First-principles data

1. Rh(111)–δ-MoN-structured MoN(0001) interface: r²SCAN+rVV10 work of separation (WoS) 3.61 J m-2, interfacial work of adhesion (bounded above by 2γ of the metal) 3.61 J m-2, contact angle θ 69 degrees, interface spacing 1.42 angstrom